First-principles data

When Ba2Cu3AgSb4 (space group P-4m2) is calculated with r²SCAN+rVV10, the absorption of a small sphere in water (400 to 700 nm) is 12 μm²/μm³ and the absorption of a small sphere in water (700 to 1350 nm) is 11 μm²/μm³. We ran r²SCAN on BiZn₂Sc₅ (space group I4/mcm, no. 140) and found that its absorption of a small sphere in water (400 to 700 nm) is 20 μm²/μm³ and its absorption of a small sphere in water (700 to 1350 nm) is 6.7 μm²/μm³. When ZnMoZr₆ (space group I4/mmm, no. 139) is calculated with r²SCAN, the absorption of a small sphere in water (400 to 700 nm) is 13 μm²/μm³ and the absorption of a small sphere in water (700 to 1350 nm) is 3.8 μm²/μm³. When Sc₈P₃Te₃S (space group R-3m, no. 166) is calculated with r²SCAN, the absorption of a small sphere in water (400 to 700 nm) is 16 μm²/μm³ and the absorption of a small sphere in water (700 to 1350 nm) is 11 μm²/μm³. We ran r²SCAN on Zn₄Ca₅ (space group C2/m, no. 12) and found that its absorption of a small sphere in water (400 to 700 nm) is 48 μm²/μm³ and its absorption of a small sphere in water (700 to 1350 nm) is 3.4 μm²/μm³. We ran r²SCAN on Zn₂Ir₄FeZr (space group P4/mmm, no. 123) and found that its absorption of a small sphere in water (400 to 700 nm) is 8.7 μm²/μm³ and its absorption of a small sphere in water (700 to 1350 nm) is 2.9 μm²/μm³. When RuFe₄Mo (space group F-43m, no. 216) is calculated with r²SCAN, the absorption of a small sphere in water (400 to 700 nm) is 9.7 μm²/μm³ and the absorption of a small sphere in water (700 to 1350 nm) is 3.1 μm²/μm³. We ran r²SCAN+rVV10 on Bi₄Ru (space group P4/nbm, no. 125) and found that its absorption of a small sphere in water (400 to 700 nm) is 9.0 μm²/μm³ and its absorption of a small sphere in water (700 to 1350 nm) is 4.6 μm²/μm³. We ran r²SCAN on Ga₉CuSc₂ (space group P4/mmm, no. 123) and found that its absorption of a small sphere in water (400 to 700 nm) is 7.9 μm²/μm³ and its absorption of a small sphere in water (700 to 1350 nm) is 2.2 μm²/μm³. We ran r²SCAN on C14 ZrFe2 (space group P63/mmc) and found that its absorption of a small sphere in water (400 to 700 nm) is 13 μm²/μm³ and its absorption of a small sphere in water (700 to 1350 nm) is 3.6 μm²/μm³. When AgCa₂Ge₃ (space group Fmmm, no. 69) is calculated with r²SCAN, the absorption of a small sphere in water (400 to 700 nm) is 11 μm²/μm³ and the absorption of a small sphere in water (700 to 1350 nm) is 5.4 μm²/μm³. When Rh₃Sc₂Y₃ (space group Cmcm, no. 63) is calculated with r²SCAN, the absorption of a small sphere in water (400 to 700 nm) is 15 μm²/μm³ and the absorption of a small sphere in water (700 to 1350 nm) is 5.1 μm²/μm³. When BaPd2Ge3 (space group Cmcm) is calculated with r²SCAN, the absorption of a small sphere in water (400 to 700 nm) is 22 μm²/μm³ and the absorption of a small sphere in water (700 to 1350 nm) is 5.8 μm²/μm³. We ran r²SCAN+rVV10 on indium(I) fluoride (InF) (space group Pnma, no. 62) and found that its absorption of a small sphere in water (400 to 700 nm) is 7.5 μm²/μm³ and its absorption of a small sphere in water (700 to 1350 nm) is 1.5 μm²/μm³. We ran r²SCAN on NiBaP (space group P2₁/c, no. 14) and found that its absorption of a small sphere in water (400 to 700 nm) is 20 μm²/μm³ and its absorption of a small sphere in water (700 to 1350 nm) is 4.3 μm²/μm³. When La₅P₄F (space group I4, no. 79) is calculated with r²SCAN+rVV10, the absorption of a small sphere in water (400 to 700 nm) is 9.8 μm²/μm³ and the absorption of a small sphere in water (700 to 1350 nm) is 16 μm²/μm³. We ran r²SCAN on Ga₅Ni₂Sr (space group Immm, no. 71) and found that its absorption of a small sphere in water (400 to 700 nm) is 18 μm²/μm³ and its absorption of a small sphere in water (700 to 1350 nm) is 4.1 μm²/μm³. We ran r²SCAN on Ir₂Eu (space group Fd-3m, no. 227) and found that its absorption of a small sphere in water (400 to 700 nm) is 12 μm²/μm³ and its absorption of a small sphere in water (700 to 1350 nm) is 3.0 μm²/μm³. When Pd2PtGe (space group Fmmm) is calculated with r²SCAN, the absorption of a small sphere in water (400 to 700 nm) is 13 μm²/μm³ and the absorption of a small sphere in water (700 to 1350 nm) is 3.4 μm²/μm³. When ZnAg₄ (space group I4/m, no. 87) is calculated with r²SCAN, the absorption of a small sphere in water (400 to 700 nm) is 36 μm²/μm³ and the absorption of a small sphere in water (700 to 1350 nm) is 0.42 μm²/μm³. We ran r²SCAN on Ga₂Pd₄Mg₃ (space group P-3m1, no. 164) and found that its absorption of a small sphere in water (400 to 700 nm) is 33 μm²/μm³ and its absorption of a small sphere in water (700 to 1350 nm) is 3.1 μm²/μm³. We ran r²SCAN on beta1-trinickel silicide and found that its absorption of a small sphere in water (400 to 700 nm) is 16 μm²/μm³ and its absorption of a small sphere in water (700 to 1350 nm) is 2.2 μm²/μm³. When Ba2MgPd4Ge3 (space group P-4m2) is calculated with r²SCAN, the absorption of a small sphere in water (400 to 700 nm) is 30 μm²/μm³ and the absorption of a small sphere in water (700 to 1350 nm) is 6.9 μm²/μm³. We ran r²SCAN on InAg₃Sr₂Ge₄ (space group P-4m2, no. 115) and found that its absorption of a small sphere in water (400 to 700 nm) is 17 μm²/μm³ and its absorption of a small sphere in water (700 to 1350 nm) is 7.3 μm²/μm³. When AlNiBa (space group P2₁3, no. 198) is calculated with r²SCAN, the absorption of a small sphere in water (400 to 700 nm) is 21 μm²/μm³ and the absorption of a small sphere in water (700 to 1350 nm) is 5.4 μm²/μm³. When CuPtPdTi (space group F-43m, no. 216) is calculated with r²SCAN, the absorption of a small sphere in water (400 to 700 nm) is 11 μm²/μm³ and the absorption of a small sphere in water (700 to 1350 nm) is 6.4 μm²/μm³. When Sn₂Sc (space group I4₁/amd, no. 141) is calculated with r²SCAN, the absorption of a small sphere in water (400 to 700 nm) is 13 μm²/μm³ and the absorption of a small sphere in water (700 to 1350 nm) is 4.4 μm²/μm³. When SrZn6Al4 (space group P-6m2) is calculated with r²SCAN, the absorption of a small sphere in water (400 to 700 nm) is 7.5 μm²/μm³ and the absorption of a small sphere in water (700 to 1350 nm) is 2.0 μm²/μm³. When ordered PtZn₂Ga₀.₅Al₀.₅ (space group P-6m2, no. 187) is calculated with r²SCAN, the absorption of a small sphere in water (400 to 700 nm) is 13 μm²/μm³ and the absorption of a small sphere in water (700 to 1350 nm) is 7.6 μm²/μm³. We ran r²SCAN on AlNi₄La₂Si (space group P-3m1, no. 164) and found that its absorption of a small sphere in water (400 to 700 nm) is 20 μm²/μm³ and its absorption of a small sphere in water (700 to 1350 nm) is 6.2 μm²/μm³. When ScAuZn11 (space group C2/m) is calculated with r²SCAN, the absorption of a small sphere in water (400 to 700 nm) is 10 μm²/μm³ and the absorption of a small sphere in water (700 to 1350 nm) is 3.9 μm²/μm³. When SnSr₃Ge₃ (space group Cmcm, no. 63) is calculated with r²SCAN, the absorption of a small sphere in water (400 to 700 nm) is 13 μm²/μm³ and the absorption of a small sphere in water (700 to 1350 nm) is 5.4 μm²/μm³.